Meep, on r2SCAN with the gap of G0W0@r2SCAN gives Pb2ScSbO6 in Pa-3 (gap: G0W0, wavelength: 193, period: 100, width: 30, height: 150) a WGP extinction ratio at 193 nm of 36.4 dB and an optical transmission through the wire-grid polarizer (WGP) at 193 nm of 18 %.

Meep, on r2SCAN predicts that TbPdAs in Pnma (gap: HSE06, wavelength: 193, period: 100, width: 30, height: 150) has a WGP extinction ratio at 193 nm of 26.4 dB and an optical transmission through the wire-grid polarizer (WGP) at 193 nm of 28 %.

Meep, on r2SCAN with the gap of HSE06 predicts that MgTe in R3m has a WGP extinction ratio at 193 nm of 26.5 dB and an optical transmission through the wire-grid polarizer (WGP) at 193 nm of 29 %.

Meep, on r2SCAN+rVV10 with the gap of G0W0@r2SCAN gives Ga3AlP4 in P-43m (gap: G0W0, wavelength: 193, period: 100, width: 30, height: 150) a WGP extinction ratio at 193 nm of 24.7 dB and an optical transmission through the wire-grid polarizer (WGP) at 193 nm of 37 %.